When Al on Ge's site in Mg2SnGeN4 (Pmn21) is calculated with r²SCAN with HSE06 band edges (remark: further charges may be stable), the ZPL (e⁻ capture at q = 0) is 1.82 eV, the relaxation energy for electron capture in charge state 0 is 0.50 eV, the average phonon energy for electron capture in charge state 0 is 60 meV, the lower bound on the Huang–Rhys factor S for electron capture in charge state 0 is 8.3, the classical barrier for nonradiative electron capture in the 0 charge state is 0.87 eV and the emission peak energy for radiative electron capture in charge state 0 is 1.32 eV.

We ran r²SCAN with HSE06 band edges on the point defect Vac_Sr in orthorhombic SrZrO3 (Pnma, #62) (remark: further charges may be stable) and found that its ZPL (e⁻ capture at q = +2) is 4.25 eV and its relaxation energy for electron capture in charge state +2 is 3.29 eV.